{"formula": "CaPd5As2", "sg": "Immm", "xc": "DFT (r2SCAN)", "incompressibility [GPa]": 120}
{"formula": "AsLiO5Pt", "sg": "C2/c, no. 15", "xc": "DFT (r2SCAN)", "incompressibility [GPa]": 89}
{"formula": "Lu2MnNiO6", "sg": "P2_1/c, no. 14", "xc": "r²SCAN+U", "incompressibility [GPa]": 201}
{"formula": "B2ReTa2", "sg": "P4/mbm, no. 127", "xc": "DFT (r2SCAN)", "incompressibility [GPa]": 321}